orthorhombic La3Ni4Ge4 (Immm) by r2SCAN => interband ε2 (3 eV) 11, interband ε2 (5 eV) 9.2
orthorhombic Y2RhPdGa4 (Amm2) by r2SCAN => interband ε2 (0.5 eV) 47, interband ε2 (0.75 eV) 30, interband ε2 (1 eV) 19, interband ε2 (1.25 eV) 21, interband ε2 (1.5 eV) 24, interband ε2 (2 eV) 17
cubic TiCo3H (Pm-3m) by r2SCAN => interband ε2 (0.5 eV) 13, interband ε2 (0.75 eV) 8.6, interband ε2 (1 eV) 13, interband ε2 (1.25 eV) 20, interband ε2 (1.5 eV) 27, interband ε2 (2 eV) 53
Nb4GaAl (P4/mcc) by r2SCAN => interband ε2 (3 eV) 15, interband ε2 (5 eV) 11
tetragonal CaNiCuGe2 (I-4m2) by r2SCAN => interband ε2 (3 eV) 13, interband ε2 (5 eV) 8.0
tetragonal LaY4Mg (P4/mmm) by r2SCAN => interband ε2 (0.5 eV) 37, interband ε2 (0.75 eV) 30, interband ε2 (1 eV) 31, interband ε2 (1.25 eV) 30, interband ε2 (1.5 eV) 21, interband ε2 (2 eV) 17
orthorhombic CaAgSn3 (Cmmm) by r2SCAN => interband ε2 (3 eV) 12, interband ε2 (5 eV) 5.4
tetragonal Ag2HgSnTe4 (I-42m) by r2SCAN+rVV10 => interband ε2 (0.5 eV) 4.0, interband ε2 (0.75 eV) 4.7, interband ε2 (1 eV) 6.4, interband ε2 (1.25 eV) 9.2, interband ε2 (1.5 eV) 8.4, interband ε2 (2 eV) 6.2
orthorhombic Tl2Cu2GeTe4 (Fmm2) by r2SCAN+rVV10 => interband ε2 (3 eV) 15, interband ε2 (5 eV) 9.2
Ca2ScO3 (Immm) by r2SCAN => interband ε2 (3 eV) 0.48, interband ε2 (5 eV) 0.10
tetragonal BaIn4Ge2 (P42/mnm) by r2SCAN => interband ε2 (0.5 eV) 128, interband ε2 (0.75 eV) 81, interband ε2 (1 eV) 58, interband ε2 (1.25 eV) 50, interband ε2 (1.5 eV) 48, interband ε2 (2 eV) 26
MnFeAl2 (Cmmm) by r2SCAN => interband ε2 (0.5 eV) 66, interband ε2 (0.75 eV) 37, interband ε2 (1 eV) 30, interband ε2 (1.25 eV) 26, interband ε2 (1.5 eV) 26, interband ε2 (2 eV) 21
tetragonal LaCuGeF (P4/nmm) by r2SCAN => interband ε2 (0.5 eV) 9.1, interband ε2 (0.75 eV) 9.3, interband ε2 (1 eV) 4.4, interband ε2 (1.25 eV) 2.0, interband ε2 (1.5 eV) 1.7, interband ε2 (2 eV) 9.0
tetragonal PdAl5 (I4/mcm) by r2SCAN => interband ε2 (3 eV) 22, interband ε2 (5 eV) 4.7
monoclinic Sc6Si2SbSe3 (C2/m) by r2SCAN => interband ε2 (3 eV) 10, interband ε2 (5 eV) 8.2
Ta2NiGa3 (P63/mmc) by r2SCAN => interband ε2 (3 eV) 16, interband ε2 (5 eV) 12
tetragonal Sr2Ni3ZnAs4 (P-4m2) by r2SCAN => interband ε2 (0.5 eV) 62, interband ε2 (0.75 eV) 45, interband ε2 (1 eV) 24, interband ε2 (1.25 eV) 13, interband ε2 (1.5 eV) 11, interband ε2 (2 eV) 5.5
Mg8Pt (I4/mmm) by r2SCAN => interband ε2 (0.5 eV) 117, interband ε2 (0.75 eV) 67, interband ε2 (1 eV) 49, interband ε2 (1.25 eV) 33, interband ε2 (1.5 eV) 33, interband ε2 (2 eV) 20
monoclinic Ba2AuSi2 (C2/m) by r2SCAN => interband ε2 (0.5 eV) 35, interband ε2 (0.75 eV) 26, interband ε2 (1 eV) 12, interband ε2 (1.25 eV) 12, interband ε2 (1.5 eV) 15, interband ε2 (2 eV) 12
orthorhombic HfGa2Al8 (Immm) by r2SCAN => interband ε2 (3 eV) 23, interband ε2 (5 eV) 5.4
trigonal Zr2Se3 (P-31c) by r2SCAN => interband ε2 (3 eV) 6.7, interband ε2 (5 eV) 7.0
orthorhombic MnPtCr2O8 (Cmmm) by r2SCAN+U => interband ε2 (3 eV) 4.4, interband ε2 (5 eV) 7.8
tetragonal ZrRhIn5 (P4/mmm) by r2SCAN => interband ε2 (0.5 eV) 25, interband ε2 (0.75 eV) 22, interband ε2 (1 eV) 21, interband ε2 (1.25 eV) 21, interband ε2 (1.5 eV) 23, interband ε2 (2 eV) 22
orthorhombic Ba3Pd3Zn (Cmcm) by r2SCAN => interband ε2 (0.5 eV) 66, interband ε2 (0.75 eV) 36, interband ε2 (1 eV) 25, interband ε2 (1.25 eV) 19, interband ε2 (1.5 eV) 16, interband ε2 (2 eV) 11
orthorhombic BaIn2Ge (Cmcm) by r2SCAN => interband ε2 (0.5 eV) 33, interband ε2 (0.75 eV) 28, interband ε2 (1 eV) 28, interband ε2 (1.25 eV) 24, interband ε2 (1.5 eV) 24, interband ε2 (2 eV) 25
Sr2CaAu4Ga3 (P-4m2) by r2SCAN => interband ε2 (0.5 eV) 83, interband ε2 (0.75 eV) 61, interband ε2 (1 eV) 28, interband ε2 (1.25 eV) 20, interband ε2 (1.5 eV) 25, interband ε2 (2 eV) 12
Sr2GaSi (P21/m) by r2SCAN => interband ε2 (3 eV) 11, interband ε2 (5 eV) 6.5
hexagonal iron tetraboride (FeB4) (P63/mmc) by r2SCAN => interband ε2 (3 eV) 8.7, interband ε2 (5 eV) 9.4
cubic CaLaRh2 (Fm-3m) by r2SCAN => interband ε2 (0.5 eV) 47, interband ε2 (0.75 eV) 43, interband ε2 (1 eV) 38, interband ε2 (1.25 eV) 21, interband ε2 (1.5 eV) 16, interband ε2 (2 eV) 12
orthorhombic La4As3S (Cmmm) by r2SCAN+rVV10 => interband ε2 (3 eV) 6.7, interband ε2 (5 eV) 7.6
trigonal Hf3AuCN (P-3m1) by r2SCAN => interband ε2 (3 eV) 8.7, interband ε2 (5 eV) 7.5
tetragonal Mg2Rh5B2As (P4/mbm) by r2SCAN => interband ε2 (0.5 eV) 47, interband ε2 (0.75 eV) 33, interband ε2 (1 eV) 34, interband ε2 (1.25 eV) 27, interband ε2 (1.5 eV) 20, interband ε2 (2 eV) 19